Computed values

r2SCAN gives tetragonal zinc diarsenide (P43212) a principal EFG component Vzz at the Zn site of -1.42 ×10²¹ V/m², an EFG asymmetry parameter η at the Zn site of 0.11, an absolute value of the nuclear quadrupole coupling constant of zinc of 4.19 MHz and a highest nuclear quadrupole resonance frequency of zinc of 1.25 MHz.

r2SCAN+U gives Li3Fe2Cl8 (C2/m) a principal EFG component Vzz at the Fe site of 11.0 ×10²¹ V/m² and an EFG asymmetry parameter η at the Fe site of 0.18.

r2SCAN+U predicts that orthorhombic AgNiF4 (Cmmm) has a principal EFG component Vzz at the Ag site of 20.9 ×10²¹ V/m², an EFG asymmetry parameter η at the Ag site of 0.02, a principal EFG component Vzz at the Ni site of -6.03 ×10²¹ V/m², an EFG asymmetry parameter η at the Ni site of 0.15, an absolute value of the nuclear quadrupole coupling constant of nickel of 23.6 MHz and a highest nuclear quadrupole resonance frequency of nickel of 11.9 MHz.

r2SCAN predicts that orthorhombic SrHo2S4 (Pnma) has a principal EFG component Vzz at the Sr site of -0.056 ×10²¹ V/m², an EFG asymmetry parameter η at the Sr site of 0.55, an absolute value of the nuclear quadrupole coupling constant of strontium of 0.412 MHz and a highest nuclear quadrupole resonance frequency of strontium of 0.067 MHz.

r2SCAN gives TaVRhIr (I-4m2) a principal EFG component Vzz at the V site of -0.38 ×10²¹ V/m² and an EFG asymmetry parameter η at the V site of 0.88.

r2SCAN predicts that monoclinic AgInF4 (P21/c) has a principal EFG component Vzz at the Ag site of 10.9 ×10²¹ V/m², an EFG asymmetry parameter η at the Ag site of 0.48, a principal EFG component Vzz at the In site of -10.3 ×10²¹ V/m², an EFG asymmetry parameter η at the In site of 0.30, an absolute value of the nuclear quadrupole coupling constant of indium of 192 MHz and a highest nuclear quadrupole resonance frequency of indium of 31.7 MHz.

r2SCAN predicts that Rb2WO2F4 (C2/m) has a principal EFG component Vzz at the Rb site of 1.09 ×10²¹ V/m², an EFG asymmetry parameter η at the Rb site of 0.54, an absolute value of the nuclear quadrupole coupling constant of rubidium of 3.53 MHz, a highest nuclear quadrupole resonance frequency of rubidium of 1.85 MHz, a principal EFG component Vzz at the W site of -103 ×10²¹ V/m² and an EFG asymmetry parameter η at the W site of 0.07.

r2SCAN predicts that trigonal Sr3Ni2Zn2As4 (P-3m1) has a principal EFG component Vzz at the Ni site of 0.31 ×10²¹ V/m², an EFG asymmetry parameter η at the Ni site of 0.00, an absolute value of the nuclear quadrupole coupling constant of nickel of 1.22 MHz, a highest nuclear quadrupole resonance frequency of nickel of 0.611 MHz, a principal EFG component Vzz at the Zn site of 1.79 ×10²¹ V/m² and an EFG asymmetry parameter η at the Zn site of 0.00.

r2SCAN predicts that tetragonal Sr2LaRh4Sb3 (P-4m2) has a principal EFG component Vzz at the Sr site of 2.63 ×10²¹ V/m², an EFG asymmetry parameter η at the Sr site of 0.52, an absolute value of the nuclear quadrupole coupling constant of strontium of 19.4 MHz, a highest nuclear quadrupole resonance frequency of strontium of 3.16 MHz, a principal EFG component Vzz at the La site of 24.4 ×10²¹ V/m² and an EFG asymmetry parameter η at the La site of 0.00.

r2SCAN predicts that orthorhombic CsMg2Zn2P3 (Pmmm) has a principal EFG component Vzz at the Cs site of -3.35 ×10²¹ V/m², an EFG asymmetry parameter η at the Cs site of 0.45, an absolute value of the nuclear quadrupole coupling constant of cesium of 0.278 MHz, a highest nuclear quadrupole resonance frequency of cesium of 0.058 MHz, a principal EFG component Vzz at the Mg site of -1.32 ×10²¹ V/m² and an EFG asymmetry parameter η at the Mg site of 0.55.

r2SCAN predicts that cubic RbK2CoH6 (Fm-3m) has a principal EFG component Vzz at the Rb site of 0.00 ×10²¹ V/m², a principal EFG component Vzz at the K site of 0.00 ×10²¹ V/m², a principal EFG component Vzz at the Co site of 0.00 ×10²¹ V/m², a principal EFG component Vzz at the H site of 1.20 ×10²¹ V/m², an EFG asymmetry parameter η at the H site of 0.00 and an absolute value of the nuclear quadrupole coupling constant of hydrogen of 0.083 MHz.

r2SCAN+rVV10 gives monoclinic Ba6TeSe3Cl2 (C2/m) a principal EFG component Vzz at the Te site of -4.46 ×10²¹ V/m², an EFG asymmetry parameter η at the Te site of 0.03, a principal EFG component Vzz at the Cl site of 0.20 ×10²¹ V/m², an EFG asymmetry parameter η at the Cl site of 0.06, an absolute value of the nuclear quadrupole coupling constant of chlorine of 0.400 MHz and a highest nuclear quadrupole resonance frequency of chlorine of 0.200 MHz.

r2SCAN+rVV10 predicts that rhombohedral CsNa2Au3Sb2 (R-3m) has a principal EFG component Vzz at the Cs site of -2.22 ×10²¹ V/m², an EFG asymmetry parameter η at the Cs site of 0.00, an absolute value of the nuclear quadrupole coupling constant of cesium of 0.184 MHz, a highest nuclear quadrupole resonance frequency of cesium of 0.039 MHz, a principal EFG component Vzz at the Na site of 0.70 ×10²¹ V/m² and an EFG asymmetry parameter η at the Na site of 0.00.

r2SCAN+rVV10 predicts that trigonal Ba2RhBi6 (P-3m1) has a principal EFG component Vzz at the Bi site of 37.5 ×10²¹ V/m², an EFG asymmetry parameter η at the Bi site of 0.03, an absolute value of the nuclear quadrupole coupling constant of bismuth of 382 MHz and a highest nuclear quadrupole resonance frequency of bismuth of 63.7 MHz.

r2SCAN gives tetragonal Ba2Au4Ge3Si (P-4m2) a principal EFG component Vzz at the Ba site of 1.55 ×10²¹ V/m², an EFG asymmetry parameter η at the Ba site of 0.34, an absolute value of the nuclear quadrupole coupling constant of barium of 8.83 MHz, a highest nuclear quadrupole resonance frequency of barium of 4.50 MHz, a principal EFG component Vzz at the Si site of -3.07 ×10²¹ V/m² and an EFG asymmetry parameter η at the Si site of 0.00.

r2SCAN predicts that trigonal Hf3TiAs4 (P3m1) has a principal EFG component Vzz at the Ti site of -1.97 ×10²¹ V/m², an EFG asymmetry parameter η at the Ti site of 0.00, an absolute value of the nuclear quadrupole coupling constant of titanium of 11.8 MHz and a highest nuclear quadrupole resonance frequency of titanium of 2.52 MHz.

r2SCAN predicts that VFe4Ni3 (Immm) has a principal EFG component Vzz at the V site of 0.07 ×10²¹ V/m², an EFG asymmetry parameter η at the V site of 0.37, an absolute value of the nuclear quadrupole coupling constant of vanadium of 0.094 MHz and a highest nuclear quadrupole resonance frequency of vanadium of 0.020 MHz.

r2SCAN predicts that cubic Nb3Cr3C (Fd-3m) has a principal EFG component Vzz at the Nb site of -7.15 ×10²¹ V/m², an EFG asymmetry parameter η at the Nb site of 0.48, an absolute value of the nuclear quadrupole coupling constant of niobium of 55.4 MHz, a highest nuclear quadrupole resonance frequency of niobium of 9.05 MHz and a principal EFG component Vzz at the C site of -0.01 ×10²¹ V/m².

r2SCAN predicts that rhombohedral Ca2YBiO6 (R3) has a principal EFG component Vzz at the Y site of 2.62 ×10²¹ V/m², an EFG asymmetry parameter η at the Y site of 0.00, a principal EFG component Vzz at the Bi site of 2.17 ×10²¹ V/m², an EFG asymmetry parameter η at the Bi site of 0.00, an absolute value of the nuclear quadrupole coupling constant of bismuth of 22.2 MHz and a highest nuclear quadrupole resonance frequency of bismuth of 3.70 MHz.

r2SCAN+rVV10 gives CsCu2TaSe4 (Ama2) a principal EFG component Vzz at the Cs site of -1.97 ×10²¹ V/m², an EFG asymmetry parameter η at the Cs site of 0.75, an absolute value of the nuclear quadrupole coupling constant of cesium of 0.163 MHz, a highest nuclear quadrupole resonance frequency of cesium of 0.033 MHz, a principal EFG component Vzz at the Ta site of -5.64 ×10²¹ V/m² and an EFG asymmetry parameter η at the Ta site of 0.05.

r2SCAN+rVV10 predicts that triclinic SrCa3Ni (P-1) has a principal EFG component Vzz at the Sr site of -3.75 ×10²¹ V/m², an EFG asymmetry parameter η at the Sr site of 0.32, an absolute value of the nuclear quadrupole coupling constant of strontium of 27.7 MHz, a highest nuclear quadrupole resonance frequency of strontium of 4.58 MHz, a principal EFG component Vzz at the Ni site of -1.52 ×10²¹ V/m² and an EFG asymmetry parameter η at the Ni site of 0.86.

r2SCAN gives tetragonal SrNiAl4Si2 (P4/mmm) a principal EFG component Vzz at the Sr site of 2.95 ×10²¹ V/m², an EFG asymmetry parameter η at the Sr site of 0.00, an absolute value of the nuclear quadrupole coupling constant of strontium of 21.7 MHz, a highest nuclear quadrupole resonance frequency of strontium of 3.62 MHz, a principal EFG component Vzz at the Al site of 2.54 ×10²¹ V/m² and an EFG asymmetry parameter η at the Al site of 0.67.

r2SCAN gives tetragonal Sr3CaZn2 (P4mm) a principal EFG component Vzz at the Ca site of 1.10 ×10²¹ V/m², an EFG asymmetry parameter η at the Ca site of 0.00, an absolute value of the nuclear quadrupole coupling constant of calcium of 1.08 MHz and a highest nuclear quadrupole resonance frequency of calcium of 0.232 MHz.

r2SCAN gives Hf3AgN (Cmcm) a principal EFG component Vzz at the Ag site of 12.1 ×10²¹ V/m², an EFG asymmetry parameter η at the Ag site of 0.47, a principal EFG component Vzz at the N site of -0.33 ×10²¹ V/m², an EFG asymmetry parameter η at the N site of 0.98, an absolute value of the nuclear quadrupole coupling constant of nitrogen of 0.161 MHz and a highest nuclear quadrupole resonance frequency of nitrogen of 0.160 MHz.

r2SCAN predicts that tetragonal La2Rh2Ag (P4/mbm) has a principal EFG component Vzz at the La site of -9.37 ×10²¹ V/m², an EFG asymmetry parameter η at the La site of 0.64, an absolute value of the nuclear quadrupole coupling constant of lanthanum of 46.7 MHz, a highest nuclear quadrupole resonance frequency of lanthanum of 9.58 MHz, a principal EFG component Vzz at the Rh site of 10.9 ×10²¹ V/m² and an EFG asymmetry parameter η at the Rh site of 0.28.

r2SCAN+rVV10 predicts that monoclinic C8H18N2O4 (C2/m) has a principal EFG component Vzz at the N site of -3.80 ×10²¹ V/m², an EFG asymmetry parameter η at the N site of 0.88, an absolute value of the nuclear quadrupole coupling constant of nitrogen of 1.88 MHz and a highest nuclear quadrupole resonance frequency of nitrogen of 1.82 MHz.

r2SCAN predicts that trigonal Sr2AuIn6 (P-3m1) has a principal EFG component Vzz at the Sr site of 1.66 ×10²¹ V/m², an EFG asymmetry parameter η at the Sr site of 0.00, an absolute value of the nuclear quadrupole coupling constant of strontium of 12.2 MHz, a highest nuclear quadrupole resonance frequency of strontium of 2.04 MHz, a principal EFG component Vzz at the In site of 6.33 ×10²¹ V/m² and an EFG asymmetry parameter η at the In site of 0.96.

r2SCAN predicts that Pd2TaAl (P4/mmm) has a principal EFG component Vzz at the Pd site of 1.21 ×10²¹ V/m², an EFG asymmetry parameter η at the Pd site of 0.00, an absolute value of the nuclear quadrupole coupling constant of palladium of 19.3 MHz, a highest nuclear quadrupole resonance frequency of palladium of 5.78 MHz, a principal EFG component Vzz at the Al site of 0.05 ×10²¹ V/m² and an EFG asymmetry parameter η at the Al site of 0.00.

r2SCAN predicts that orthorhombic LaGaOS2 (Pbcm) has a principal EFG component Vzz at the La site of -10.2 ×10²¹ V/m², an EFG asymmetry parameter η at the La site of 0.31, an absolute value of the nuclear quadrupole coupling constant of lanthanum of 50.6 MHz, a highest nuclear quadrupole resonance frequency of lanthanum of 10.7 MHz, a principal EFG component Vzz at the Ga site of -4.77 ×10²¹ V/m² and an EFG asymmetry parameter η at the Ga site of 0.99.

r2SCAN gives orthorhombic Y3Ga3Si (Imm2) a principal EFG component Vzz at the Si site of -1.73 ×10²¹ V/m² and an EFG asymmetry parameter η at the Si site of 0.48.

r2SCAN gives monoclinic Ba2Au2HgH6 (C2/m) a principal EFG component Vzz at the Ba site of 2.95 ×10²¹ V/m², an EFG asymmetry parameter η at the Ba site of 0.81, an absolute value of the nuclear quadrupole coupling constant of barium of 16.8 MHz and a highest nuclear quadrupole resonance frequency of barium of 9.30 MHz.

r2SCAN+rVV10 gives monoclinic C3H12GaP (P21/m) a principal EFG component Vzz at the Ga site of 12.0 ×10²¹ V/m², an EFG asymmetry parameter η at the Ga site of 0.11, an absolute value of the nuclear quadrupole coupling constant of gallium of 49.4 MHz, a highest nuclear quadrupole resonance frequency of gallium of 24.8 MHz, a principal EFG component Vzz at the P site of -6.95 ×10²¹ V/m² and an EFG asymmetry parameter η at the P site of 0.00.